Formula	Space group	Case	Functional	Result	observed
In4CuO7	C2/m	-	DFT (r2SCAN)	shortest center-to-vertex distance in the In coordination polyhedron 2.050 Å; longest In–neighbour distance in the first coordination sphere 2.461 Å	-
Na₂GeTeO₆	P3̄1c	temp. 600 K	DFT (r2SCAN)	median MFP of heat-carrying phonons 14 nm; median velocity of the phonons responsible for heat conduction 3.4 km/s; median phonon lifetime (heat-carrying modes) 3.7 ps	-
Mg₂Pd₈Sn	C2/m	-	DFT (r2SCAN)	closest Mg–Pd contact distance 2.67 Å; closest Pd–Sn contact distance 2.71 Å; first-neighbor distance r(Pd–Pd) 2.74 Å	-
Co₂B	Pnma	-	DFT (r2SCAN)	density 8.20 g cm⁻³	Co2B (I4/mcm): density = 8100 kg/m³